Computed values

[r2SCAN] cubic YMgHg2 (space group #225): computed energy band gap = 0.00 eV